Calculated properties

With DFT (r2SCAN), we obtain for C1 Ga2 (#194) a cell volume V (6 atoms) of 81.99 Å³.

With DFT-PBEsol, we obtain for Al1 Ga2 Sb3 (#44) a cell volume V (Z = 2) of 344.9 Å³.

Calculations on B20 osmium monosilicide with PBE+D3 yield a cell volume V (Z = 4) of 106.5 Å³.

Calculations on TaNb3N4O4 (Cm) with vdW-DF-cx yield a cell volume V of 324.6 Å³ and a number of formula units Z of 2.